Q: What does r2SCAN+rVV10 give for tetragonal MgF2(100) on top of tetragonal NbO2(100)?
A: The work of separation is 0.937 J/m², the shortest distance across is 1.96 Å and the interface dipole is 0.647 eV.

Task: estimate the r2SCAN+rVV10 result for hexagonal WS2(0001) on top of rhombohedral RbLaS2(0001).
Answer: work of separation 0.23 J/m², shortest distance across 3.34 Å and interface dipole 2.04 eV

Task: estimate the r2SCAN+rVV10 result for tetragonal MnF2(100) on top of matlockite-type BaHBr(001).
Answer: work of separation 0.263 J/m², shortest distance across 2.85 Å and interface dipole 0.438 eV

Q: What does r2SCAN+rVV10 give for R-3m SmSI(0001) on F-43m BAs(111)B?
A: The work of separation is 0.173 J/m² and the shortest distance across is 3.75 Å.

Q: What does r2SCAN+rVV10 give for cubic AlP(110) on top of monoclinic Lu2WO6(001)?
A: The work of separation is 2.05 J/m², the shortest distance across is 1.77 Å and the interface dipole is 1.24 eV.

Q: What does r2SCAN+rVV10 give for I-4 Ni3P(110) on Fm-3m MgO(100) (remark: this method failed a lab check: work of separation)?
A: The work of separation is 1.07 J/m².

Q: What does r2SCAN+rVV10 give for marcasite-type NiSb2(010) on top of B2 SmRh(100)?
A: The work of separation is 2.96 J/m², the shortest distance across is 2.55 Å and the contact potential is 0.544 eV.

Q: What does r2SCAN+rVV10 give for orthorhombic SrN6(011) on top of orthorhombic SrZrO3(001)?
A: The work of separation is 1.24 J/m², the shortest distance across is 2.42 Å and the interface dipole is 0.724 eV.

Q: What does r2SCAN+rVV10 give for the K(110)/TaN(10−11) (ε-TaN structure) interface?
A: The work of separation is 1.02 J/m², the work of adhesion (at most twice the metal's surface energy) is 0.265 J/m², the contact angle is 0 degrees and the spacing is 2.15 Å.

Task: estimate the r2SCAN+rVV10 result for the Sn(100)/Ti-terminated PbTiO3(100) (tetragonal perovskite type) interface (remark: this method failed a lab check: a work of adhesion's change between two substrates).
Answer: work of separation 0.580 J/m², work of adhesion (at most twice the metal's surface energy) 0.584 J/m² and contact angle 90.9 degrees

Task: estimate the r2SCAN+rVV10 result for Fm-3m RbCl(110) on Fd-3m Ag2MoO4(110).
Answer: work of separation 0.721 J/m², shortest distance across 2.43 Å and interface dipole -1.01 eV

Task: estimate the r2SCAN+rVV10 result for rhombohedral NaLuS2(0001) on top of orthorhombic Ag2GeS3(010).
Answer: work of separation 0.744 J/m², shortest distance across 2.59 Å and interface dipole -3.48 eV

Task: estimate the r2SCAN+rVV10 result for Im-3m Nb(110) on P42/nmc Zn3P2(100) (remark: this method failed a lab check: work of separation).
Answer: work of separation 3.11 J/m²

Task: estimate the r2SCAN+rVV10 result for Ir(111) on Al2O3(01−12) (corundum structure) (remark: this method failed a lab check: a work of adhesion's change between two substrates).
Answer: work of separation 1.38 J/m², work of adhesion (at most twice the metal's surface energy) 1.38 J/m² and contact angle 122 degrees

Task: estimate the r2SCAN+rVV10 result for the Ta(110)/Sr-terminated SrHfO3(010) (orthorhombic perovskite type) interface (remark: this method failed a lab check: a work of adhesion's change between two substrates).
Answer: work of separation 1.38 J/m², work of adhesion (at most twice the metal's surface energy) 1.38 J/m² and contact angle 121 degrees

Q: What does r2SCAN+rVV10 give for MgCu2-type ScNi2(100) on top of orthorhombic CuSe2(010)?
A: The work of separation is 3.81 J/m², the shortest distance across is 2.28 Å and the contact potential is -1.84 eV.

Task: estimate the r2SCAN+rVV10 result for hexagonal Zn(0001) on top of cubic TiRu(111).
Answer: work of separation 4.04 J/m², shortest distance across 2.53 Å and contact potential 0.00549 eV

Task: estimate the r2SCAN+rVV10 result for hexagonal Mg(0001) on top of B1 TbTe(100).
Answer: work of separation 0.677 J/m², shortest distance across 3.01 Å and contact potential 0.556 eV

Q: What does r2SCAN+rVV10 give for P-3m1 SrZn2P2(0001) on Fm-3m Mg2Ge(111)?
A: The work of separation is 0.96 J/m², the shortest distance across is 2.65 Å and the interface dipole is 1.00 eV.

Task: estimate the r2SCAN+rVV10 result for Fm-3m Pt(111) on P63/mmc Re(0001).
Answer: work of separation 5.97 J/m², shortest distance across 2.71 Å and contact potential 0.763 eV

Q: What does r2SCAN+rVV10 give for tetragonal Nb3Si2(110) on top of cubic BaSe(100) (remark: this method failed a lab check: work of separation)?
A: The work of separation is 1.20 J/m².

Task: estimate the r2SCAN+rVV10 result for monoclinic Pd5B2(201) on top of rhombohedral ZnSnO3(11-20) (remark: this method failed a lab check: work of separation).
Answer: work of separation 2.25 J/m²

Task: estimate the r2SCAN+rVV10 result for tetragonal MoO2(100) on top of rhombohedral CuInO2(11-20) (remark: this method failed a lab check: work of separation).
Answer: work of separation 1.18 J/m²

Q: What does r2SCAN+rVV10 give for monoclinic Ni3Sn4(100) on top of body-centered cubic Mo(110)?
A: The work of separation is 3.38 J/m², the shortest distance across is 2.39 Å and the contact potential is -0.16 eV.